TiAl₂Ge (I4/mmm, No. 139)
functional: r²SCAN
cell volume V (8 atoms): 123.9 Å³
volume per atom: 15.49 Å³

ZrNb3C3 (R3m)
functional: N12
cell volume V (hexagonal axes): 263.2 Å³
number of atoms in the cell: 21

KBiHf₂O₆ (P2₁/m, No. 11)
functional: PBE
cell volume V: 280.0 Å³
number of atoms in the cell: 20
volume per atom: 14.00 Å³

SrAuCuGe₂ (I-4m2, No. 119)
functional: PBEsol
cell volume V: 195.1 Å³
number of atoms in the cell: 10

Hf₃Sn₂ (P4/mbm, No. 127)
functional: MS-B86bl
cell volume V: 217.5 Å³
number of atoms in the cell: 10

Fe₂NiB (Pnma, No. 62)
functional: r²SCAN
cell volume V: 156.3 Å³
number of atoms in the cell: 16

HfSc₃Ti₄P₄ (I4mm, No. 107)
functional: GAM
cell volume V: 379.7 Å³
number of formula units Z: 2

Bi₃S₄Cl (P2₁/m, No. 11)
functional: r²SCAN
cell volume V (Z = 2): 433.0 Å³

Cs2Zn3Zr2S8 (P-1)
functional: r²SCAN
cell volume V: 411.2 Å³
number of formula units Z: 1

RbCaSb (P4/nmm)
functional: r2SCAN+rVV10
cell volume V: 241.7 Å³
number of formula units Z: 2

Pt2Au (I4/mmm)
functional: HSE06
cell volume V: 95.39 Å³
number of formula units Z: 2
volume per atom: 15.90 Å³

Zr₃₆TiAl₁₇C₁₈ (P-6m2, No. 187)
functional: r²SCAN
cell volume V (72 atoms): 1252 Å³

Mg₂MnNi (P6₃cm, No. 185)
functional: PBE
cell volume V (24 atoms): 390.7 Å³

AgAuBr₄ (P2/c, No. 13)
functional: rev-vdW-DF2
cell volume V: 349.7 Å³
number of atoms in the cell: 12
volume per atom: 29.14 Å³

Ag3Pt3NiSn (Amm2)
functional: SevenNet-l3i5 (machine-learned potential)
cell volume V: 266.6 Å³
number of atoms in the cell: 16

VTaCB (P-6m2, No. 187)
functional: r²SCAN
cell volume V (Z = 1): 50.10 Å³

Fe₂GeSi (P-6m2, No. 187)
functional: PET-OMat-S (machine-learned potential)
cell volume V (12 atoms): 164.0 Å³
volume per atom: 13.67 Å³

Au₂SnSb (R-3m, No. 166)
functional: r²SCAN
cell volume V (hexagonal axes): 276.9 Å³
number of atoms in the cell: 12

Sr3Hf2Ta2N8 (C2/m)
functional: r²SCAN
cell volume V (30 atoms): 429.3 Å³

Mo₃PtB₄ (Pmmm, No. 47)
functional: r²SCAN
cell volume V: 83.36 Å³
number of atoms in the cell: 8

In₃Al₂P₅ (R3m, No. 160)
functional: PBEsol
cell volume V (hexagonal axes): 700.3 Å³
number of atoms in the cell: 30
volume per atom: 23.34 Å³

TiRh₅Ir₄ (P4/mmm, No. 123)
functional: r²SCAN
cell volume V (20 atoms): 280.0 Å³
volume per atom: 14.00 Å³

HfTa2Sb (Cmcm)
functional: r²SCAN
cell volume V: 318.2 Å³
number of formula units Z: 4

RaSiN₂ (Cmce, No. 64)
functional: r²SCAN
cell volume V (32 atoms): 517.4 Å³

GeSi2 (I-4m2)
functional: SCAN
cell volume V: 250.3 Å³
number of atoms in the cell: 12
volume per atom: 20.86 Å³

V₄Pt (R-3m, No. 166)
functional: PET-MAD-S 1.6 (machine-learned potential)
cell volume V (hexagonal axes): 202.6 Å³
number of formula units Z: 3

CdZnSeTe (Ima2, No. 46)
functional: SevenNet-0 (machine-learned potential)
cell volume V (32 atoms): 949.4 Å³

Ta₄ZrNbC₂N₄ (Cm, No. 8)
functional: r2SCAN+SOC
cell volume V (24 atoms): 287.4 Å³

Ca₂OSe (Pmmm, No. 47)
functional: r²SCAN
cell volume V (Z = 3): 242.2 Å³
volume per atom: 20.18 Å³

NaAlSi (P-6m2)
functional: WC
cell volume V (Z = 1): 70.97 Å³

C₆H₂₂F₄N₂Sn (P-1, No. 2)
functional: rVV10
cell volume V (Z = 1): 294.0 Å³

CoSnSb₂ (R3m, No. 160)
functional: LDA
cell volume V (hexagonal axes): 324.4 Å³
number of formula units Z: 3